DFT results

Fr4Sn2S5 (Cm, monoclinic)
functional: r2SCAN meta-GGA
cell volume V: 906.2 Å³
number of atoms in the cell: 22

Na4SbVAs4 (I222, orthorhombic)
functional: PET-MAD-S 1.6 (machine-learned potential)
cell volume V: 536.0 Å³
number of formula units Z: 2

calcium cyanamide (R-3m, rhombohedral)
functional: optB88-vdW
cell volume V (hexagonal axes, Z = 3): 175.2 Å³
volume per atom: 14.60 Å³

SrMg5P4 (P-3m1, trigonal)
functional: r2SCAN+D3(BJ)-ATM
cell volume V: 209.8 Å³
number of formula units Z: 1

ZrSiCSn (P3m1, trigonal)
functional: PET-MAD-S 1.6 (machine-learned potential)
cell volume V (Z = 2): 154.4 Å³

Cr2VO4(AsO4) (Amm2)
functional: r2SCAN meta-GGA
cell volume V: 270.2 Å³
number of formula units Z: 2

ordered In0.5Al0.5N (R3m, rhombohedral)
functional: PET-MAD-S 1.6 (machine-learned potential)
cell volume V (hexagonal axes): 154.7 Å³
number of atoms in the cell: 12
volume per atom: 12.89 Å³

CaCo2Si3 (Cmcm, orthorhombic)
functional: r2SCAN meta-GGA
cell volume V (24 atoms): 340.3 Å³
volume per atom: 14.18 Å³

Mg2CdZnO4 (P3m1)
functional: DFT-LDA
cell volume V: 99.78 Å³
number of atoms in the cell: 8

chromium(II) chloride (I41/a, tetragonal)
functional: r2SCAN+rVV10
cell volume V: 543.4 Å³
number of atoms in the cell: 24

α-dysprosium(III) sulfide
functional: r2SCAN meta-GGA
cell volume V: 429.0 Å³
number of formula units Z: 4

BaPt4Ga (F-43m)
functional: r2SCAN meta-GGA
cell volume V (24 atoms): 464.2 Å³

TaPdGe (P4/nmm)
functional: DFT (PBE)
cell volume V: 103.3 Å³
number of formula units Z: 2

Ag3Bi2 (P-3m1)
functional: DFT (PBE)
cell volume V: 124.9 Å³
number of atoms in the cell: 5

BaNiSe3 (P63/mmc, hexagonal)
functional: DFT-LDA
cell volume V: 225.8 Å³
number of atoms in the cell: 10

B2 CoFe (Pm-3m)
functional: MACE-MPA-0 (machine-learned potential)
cell volume V (2 atoms): 23.32 Å³
volume per atom: 11.66 Å³

K4LiCe3S8 (R-3m, rhombohedral)
functional: r2SCAN+rVV10
cell volume V (hexagonal axes, Z = 3): 1262 Å³

Zn2Hg2SSe3 (P3m1, trigonal)
functional: r2SCAN meta-GGA
cell volume V: 201.0 Å³
number of formula units Z: 1

LiMgIn2 (F-43m, cubic)
functional: PET-OMAD-S (machine-learned potential)
cell volume V (Z = 4): 352.4 Å³

calcium antimonide (P-3m1, trigonal)
functional: HSE06 hybrid DFT
cell volume V: 170.5 Å³
number of atoms in the cell: 5

V3Mo4 (I4/mmm, tetragonal)
functional: MACE-MPA-0 (machine-learned potential)
cell volume V: 206.4 Å³
number of formula units Z: 2

BaTaO3 (Pm-3m)
functional: DFT (PBE)
cell volume V: 69.80 Å³
number of atoms in the cell: 5

In2TiOBr4 (P4mm)
functional: r2SCAN meta-GGA
cell volume V: 233.0 Å³
number of atoms in the cell: 8
volume per atom: 29.12 Å³

scheelite-type calcium molybdate
functional: PBE0
cell volume V: 313.9 Å³
number of atoms in the cell: 24